Computed values

At the r2SCAN level, AlNi₉La₂ in Cmmm shows a net spin moment of 0.13 μ_B/atom.
According to EV93, K2MnCl4Br2 in I4/mmm (+2.4% biaxial strain in the (001) plane) has a net spin moment of 0.33 μ_B/atom.
At the HSE06 level, strontium metaniobate (SrNb₂O₆) in Pnma shows a net spin moment of 0.00 μ_B/atom.
At the r2SCAN level, Ir₃Al₅Bi₄O₁₈ in P2 shows a net spin moment of 0.00 μ_B/atom.
At the HSE06 level, iron monoaluminide (FeAl) in Imma (remark: doubtful: it relaxed to a cell whose proportions differ from the given one's by over 8%) shows a net spin moment of 1.26 μ_B/atom.
According to r2SCAN, V₃In₁₂PtO₂₈ in P1 has a net spin moment of 0.00 μ_B/atom.
According to r2SCAN, AuSrF₄ in I4/mcm has a net spin moment of 0.00 μ_B/atom.
At the HSE06+D3 level, SrSiAs2 in I-42d shows a net spin moment of 0.00 μ_B/atom.
At the LDA level, HfVPb3S10 in P3m1 (on the lattice of HfVSn3S10) shows a net spin moment of 0.07 μ_B/atom.
At the r2SCAN level, YTl₃F₆ in P2₁/c shows a net spin moment of 0.00 μ_B/atom.
At the PBEsol level, Fe₂Mn₂Sc₄Si₃Ge in Pm ((2+2) SL) shows a net spin moment of 0.40 μ_B/atom.
At the PBEsol level, MgSc2MnO6 in R-3 shows a net spin moment of 0.30 μ_B/atom.
According to vdW-DF-cx, Fe2MnGa in Fm-3m (remark: in its own antiferromagnetic order) has a net spin moment of 0.00 μ_B/atom.
At the r2SCAN level, Fe₃V in I4/mmm (with the lattice vectors of VPt₃) (remark: doubtful) shows a net spin moment of 1.49 μ_B/atom.
At the GAM level, diiron carbide (Fe₂C) in Pbcm shows a net spin moment of 1.26 μ_B/atom. Experiment gives Fe2C (χ, C2/c) a saturation moment per atom of 1.17 μB.
At the r2SCAN level, AlYB₄ in P6/mmm shows a net spin moment of 0.00 μ_B/atom.